DFT results

We ran DFT-r2SCAN on FeAl2 [Pnma] and found that its elastic modulus c44 is 54.5 GPa, its elastic modulus c55 is 63.3 GPa and its elastic modulus c66 is 108 GPa.
When orthorhombic CsTlPb2Cl6 [Amm2] is calculated with r²SCAN+rVV10 shifted to the HSE06 gap, the direct-transition absorption onset at α = 1 × 10⁴ cm⁻¹ is 3.30 eV, the calculated absorption threshold measured from the band-gap energy is 0.09 eV, the direct-transition absorption onset at α = 10 × 10⁴ cm⁻¹ is 3.98 eV, the direct-transition absorption coefficient α(589 nm) is 0.00 per μm and the ideal solar conversion efficiency of a 0.5 micron thick PV cell without phonon-assisted absorption is 2.2 %.
We ran DFT-r2SCAN on Hf on Zr's site next to a vacancy of Zr in monoclinic ZrO2 [P21/c] (remark: Hf_Zr–v_Zr can rearrange into a lower defect) and found that its lowest obtained energy ΔE_min at 4.56 Å defect spacing and charge -4, measured from the closest-pair configuration is 0.09 eV.
When orthorhombic Tb3Ir3Ga8 [Immm] is calculated with DFT-r2SCAN, the CIE L* is 76, the CIE a* is 0.00, the CIELAB b* is 2 and the colour coordinate C* (CIELAB) is 2.
We ran r²SCAN+U on rhombohedral Ni2CoTeO6 [R3] and found that its enthalpy of formation is -1.3 eV/atom.
We ran HSE06 + spin-orbit coupling on hole carriers in monoclinic KC3O4N3 [C2/m] and found that its thermoelectric power (TEP) at 300 K with doping of 1e+18 per cubic centimetre is 514 uV/K, its thermoelectric power (TEP) at 300 K with doping of 1e+19 per cubic centimetre is 318 uV/K, its thermoelectric power (TEP) at 300 K with doping of 1e+20 per cubic centimetre is 140 uV/K and its thermoelectric power (TEP) at 300 K with doping of 1e+21 per cubic centimetre is 37 uV/K.
We ran r²SCAN+rVV10 on P21/c SrNb2O6(010) on P-43m Cu3VSe4(110) and found that its interface separation energy is 0.64 J/m^2, its shortest film–substrate distance is 1.91 Å and its dipole-induced potential shift at the interface is -0.62 eV.
We ran r²SCAN+U on orthorhombic Ba2MnO4 [Pnma] and found that its enthalpy of formation is -2.6 eV/atom.
We ran DFT-r2SCAN on As as a dilute alloying solute in hexagonal V2GaC [P63/mmc] (remark: it replaces Ga; with a chemical potential of -0.66 eV for the replaced atom) and found that its E_sol relative to the pure solute element is -0.55 eV.
We ran DD-r²SCANH on C14H16N2O6 [P-1] and found that its calculated minimum vertical band gap is 3.450 eV.
When Ra2TiSnO6 [Fm-3m] (start: HSE06, carriers: holes) is calculated with G₀W₀@HSE06, with spin-orbit coupling where it matters, at 300 K, the valence-band density of states mass from G₀W₀ is 2.17 m_e.
We ran DFT-r2SCAN on orthorhombic ZnIn6Ga [Amm2] and found that its modulus of the gallium nuclear quadrupole coupling e²Qq/h is 10.9 MHz and its position of the highest-frequency peak in the gallium NQR spectrum is 5.55 MHz.
We ran r²SCAN+rVV10 on rhombohedral Ag3Sc3ZrTe8 [R-3m] and found that its m*_DOS (electrons) is 1.0 m_e, its effective density of states at the conduction band edge at 300 K is 2.6e+19 cm^-3, its energy of the next conduction band above the lowest one is 0.00 eV, its hole effective mass mh* is 0.24 m_e, its m*_DOS,h is 0.55 m_e and its effective density of states in the valence band at 300 K is 1e+19 cm^-3.
We ran r²SCAN+rVV10 on CsAg2YBr6 [R3] and found that its mean Cs Bader volume is 38.5 Å^3, its mean Ag Bader volume is 20.9 Å^3, its mean Y Bader volume is 15.2 Å^3 and its mean Br Bader volume is 36.8 Å^3.
We ran DFT-r2SCAN on rhombohedral PbSnO3 (lead metastannate) [R-3] (on the lattice of CaSnO3) and found that its average nearest-neighbor distance is 2.103 Å and its Pb-site bond length averaged over the 6 nearest neighbours is 2.473 Å.
When the interface between largely disordered LaPt and a-ZrO2, with 7 interfacial O atoms per nm² is calculated with r²SCAN with HSE06 band edges (remark: a learned potential made the glass; doubtful), the Schottky barrier Φp is 4.268 eV.